{"compound": "Ag7Al", "space_group": "Fm-3m, No. 225", "method": "r²SCAN", "average volume per atom [A^3/atom]": 17}